DFT results

Ta3Sb (space group Pm-3n)
functional: PBEsol
formation energy per atom: -0.15 eV atom⁻¹